DFT results

Pb3Zn2S5 (R-3m)
functional: r²SCAN
volume of the conventional unit cell (hexagonal axes, Z = 3): 662.5 Å³

Sc3Hg4C (R-3, No. 148)
functional: r²SCAN
volume of the conventional unit cell (hexagonal axes): 1001 Å³
number of atoms in the cell: 48
volume per atom: 20.85 Å³

monoclinic AlNbO4
functional: SevenNet-0+D3(BJ) (machine-learned potential)
volume of the conventional unit cell (24 atoms): 288.7 Å³
volume per atom: 12.03 Å³

TaRuN (P4/nmm, No. 129)
functional: r²SCAN
volume of the conventional unit cell (6 atoms): 71.65 Å³

CsOH·2H2O (P4mm)
functional: r2SCAN+rVV10
volume of the conventional unit cell: 97.20 Å³
number of formula units Z: 1

Fe5Co4Pd (P4/mmm)
functional: GGA-PBEsol
volume of the conventional unit cell (10 atoms): 114.3 Å³

ScHf3N (P3m1, No. 156)
functional: r²SCAN
volume of the conventional unit cell: 91.55 Å³
number of formula units Z: 1

BaCuInH6 (F-43m, No. 216)
functional: GGA-PBE
volume of the conventional unit cell: 475.7 Å³
number of atoms in the cell: 36

BiAsSe4 (Cm, No. 8)
functional: GGA-PBE
volume of the conventional unit cell (Z = 2): 337.4 Å³
volume per atom: 28.12 Å³

ZrTaN3 (Pnma, No. 62)
functional: HSE06
volume of the conventional unit cell: 212.2 Å³
number of atoms in the cell: 20

rutile SnO2 (P42/mnm, No. 136)
functional: CHGNet 0.3.0 (machine-learned potential)
volume of the conventional unit cell (Z = 2): 75.57 Å³

TiCrC2 (R3m, No. 160)
functional: r²SCAN
volume of the conventional unit cell (hexagonal axes): 110.5 Å³
number of formula units Z: 3

Ca7CoNb8F48 (P-1, No. 2)
functional: r²SCAN
volume of the conventional unit cell (64 atoms): 1103 Å³
volume per atom: 17.23 Å³

Ba2NiO4 (Fmmm, No. 69)
functional: GGA-PBEsol
volume of the conventional unit cell: 395.3 Å³
number of formula units Z: 4
volume per atom: 14.12 Å³

ScInCdSe3 (Cmcm, No. 63)
functional: r2SCAN0
remark: doubtful: this method may have relaxed the cell to another structure than the given one
volume of the conventional unit cell: 642.4 Å³
number of formula units Z: 4

MgAg (R-3m, No. 166)
functional: SevenNet-0 (machine-learned potential)
volume of the conventional unit cell (hexagonal axes, Z = 3): 114.2 Å³
volume per atom: 19.03 Å³

BaGaSn4 (P3m1, No. 156)
functional: r²SCAN
volume of the conventional unit cell (6 atoms): 174.4 Å³

ScSbO3 (C2/c, No. 15)
functional: r²SCAN
volume of the conventional unit cell: 557.6 Å³
number of formula units Z: 8
volume per atom: 13.94 Å³

CuMgS2 (P-4m2)
functional: LDA
volume of the conventional unit cell: 77.40 Å³
number of formula units Z: 1

SrCu4Sb2 (R-3m, No. 166)
functional: rev-vdW-DF2
volume of the conventional unit cell (hexagonal axes, Z = 3): 408.8 Å³

Zn2AlInN2O2 (Pc, No. 7)
functional: GGA-PBEsol
volume of the conventional unit cell: 197.6 Å³
number of formula units Z: 2

Cs2Sr2AsSb (P4mm, No. 99)
functional: r2SCAN+rVV10
volume of the conventional unit cell: 262.6 Å³
number of formula units Z: 1

CeCoSi2 (Cmcm)
functional: r²SCAN
volume of the conventional unit cell (16 atoms): 265.2 Å³
volume per atom: 16.58 Å³

Mn(OH)2·2H2O (C2/m, No. 12)
functional: r2SCAN+rVV10
volume of the conventional unit cell (22 atoms): 156.9 Å³
volume per atom: 7.130 Å³

PbSnS2 (P4/mmm, No. 123)
functional: GGA-PBEsol
volume of the conventional unit cell (4 atoms): 99.02 Å³
volume per atom: 24.76 Å³

MgHg4Zn3S8 (P3m1, No. 156)
functional: r²SCAN
volume of the conventional unit cell: 369.1 Å³
number of formula units Z: 1

Ba2Sr2Cu2MgScO5TeSeF (P4/nmm)
functional: HSE06+D3
volume of the conventional unit cell: 533.1 Å³
number of formula units Z: 2
volume per atom: 16.66 Å³

Ac2CdTe4 (Fd-3m, No. 227)
functional: GGA-PBE
volume of the conventional unit cell: 2405 Å³
number of formula units Z: 8

Ni3InSbS2 (R-3m, No. 166)
functional: r²SCAN
volume of the conventional unit cell (hexagonal axes): 339.6 Å³
number of formula units Z: 3
volume per atom: 16.17 Å³

PbHfS3 (Pm-3m, No. 221)
functional: SCAN
volume of the conventional unit cell (5 atoms): 119.0 Å³

HfTa2W3 (Cmm2, No. 35)
functional: HSE06
volume of the conventional unit cell: 208.6 Å³
number of atoms in the cell: 12
volume per atom: 17.38 Å³

TaW2MoN4 (P-3m1, No. 164)
functional: MACE-MPA-0 (machine-learned potential)
volume of the conventional unit cell: 81.93 Å³
number of atoms in the cell: 8
volume per atom: 10.24 Å³